Cl5 Na1 Pt1 (C2/c); r2SCAN+rVV10; cohesive energy with spin-orbit coupling 2.94 eV/atom
platinum(IV) oxide (R$\bar{3}$m); r2SCAN+rVV10; cohesive energy with spin-orbit coupling 4.38 eV/atom
H4 Ir1 Li3 (Cmcm); r2SCAN meta-GGA; cohesive energy with spin-orbit coupling 3.03 eV/atom
O21 P6 Ta2 Zn1 (P2$_1$/c); r2SCAN meta-GGA; cohesive energy with spin-orbit coupling 5.71 eV/atom
Al1 Ca2 O6 Os1 (P2$_1$/c); r2SCAN meta-GGA; cohesive energy with spin-orbit coupling 5.89 eV/atom
AlOsO4 (I41md); r2SCAN meta-GGA; cohesive energy with spin-orbit coupling 5.81 eV/atom